{"formula": "triclinic C14H11ClN4O2S", "sg": "P-1, #2", "xc": "r2SCAN+rVV10", "valence-band separation E_v1 − E_v2 [eV]": 0.00}
{"formula": "monoclinic Br2 C1 Ca1 Eu1 N2", "sg": "Cm, #8", "xc": "r²SCAN", "nearest-neighbour bond length d(C–N) [Å]": 1.23, "nearest-neighbour bond length d(Ca–N) [Å]": 2.48, "nearest-neighbour bond length d(Eu–N) [Å]": 2.58, "nearest-neighbour bond length d(Ca–Br) [Å]": 3.02, "nearest-neighbour bond length d(Eu–Br) [Å]": 3.05}
{"formula": "rhombohedral Ni2 Pt1 Si4", "sg": "R-3m, #166", "xc": "r²SCAN", "lowest ω_opt(Γ) (< 0 if imaginary) [cm⁻¹]": 69.72}
{"formula": "tetragonal Ga7 Pd1 Sr2", "sg": "P-4m2, #115", "xc": "r²SCAN", "DOS at the Fermi level [per eV per atom]": 0.31}
{"formula": "monoclinic Be1 Hg1 S2", "sg": "Cm, #8", "xc": "r²SCAN", "hole effective mass m_h* harmonically averaged over directions [m₀]": 0.439}
{"formula": "monoclinic boron carbide", "sg": "Cm, #8", "case": "calculated at 600 K", "xc": "r²SCAN", "lattice thermal conductivity κ_L in the a direction [W/mK]": 51, "b-direction phonon thermal conductivity k_ph [W/mK]": 52, "κ_lat (c axis) [W/mK]": 53}
{"formula": "non-crystalline IGTO (In:Ga:Sn = 48:36:16)", "xc": "r2SCAN+rVV10", "remark": "a learned potential made the glass; this method failed its lab check; its conductivities tend to be low", "thermal conductivity at 300 K from Allen-Feldman theory [W/mK]": 0.790, "thermal diffusivity D at T = 300 K [mm²/s]": 0.316}
{"formula": "PbFCl-type calcium hydride chloride", "sg": "P4/nmm, #129", "xc": "HSE06", "calculated energy gap [eV]": 4.94}
{"formula": "monoclinic Br8 Ca3 Na2", "sg": "C2/m, #12", "xc": "r2SCAN+rVV10", "electron mass 7° off the c-axis [m₀]": 0.39, "b-axis electron effective mass [m₀]": 0.41, "effective mass of electrons at an angle of 7° to the normal of the (100) plane [m₀]": 0.47}
{"formula": "orthorhombic In1 Ir1 S1", "sg": "Pmn2_1, #31", "xc": "r²SCAN", "valence-band separation E_v1 − E_v2 [eV]": 0.00}
{"formula": "tetragonal Ga2 In1 P1 Sb2", "sg": "I-4m2, #119", "case": "constrained to the InGa2PAs2 lattice", "xc": "HSE06", "calculated energy gap [eV]": 0.77}
{"formula": "orthorhombic yttrium metaborate", "sg": "Ibam, #72", "xc": "r²SCAN", "ω_LO,max [cm⁻¹]": 1544}
{"formula": "monoclinic Hf1 Ni6 Sc3 Zr2", "sg": "C2/m, #12", "xc": "SCAN+rVV10", "remark": "doubtful: the cells may differ in a second way, such as a distortion that only some of them made, so their differences needn't come from the stated change", "N(E) within ~0.4 eV of E_F [states/eV per atom]": 0.757}
{"formula": "orthorhombic Br2 F1 Y1", "sg": "Immm, #71", "case": "isolated sheet, N = 3 layers", "xc": "rVV10", "energy of cleavage [J/m^2]": 0.24}
{"formula": "orthorhombic Ga2 In4 Sr1", "sg": "Cmmm, #65", "xc": "r²SCAN", "DOS at the Fermi level [per eV per atom]": 0.47}
{"formula": "tetragonal Fe5 Ir4", "sg": "I4/mmm, #139", "case": "applied [110]–[001] shear of +2.4%", "xc": "HSE06", "remark": "not the ground state", "calculated energy gap [eV]": 0.00}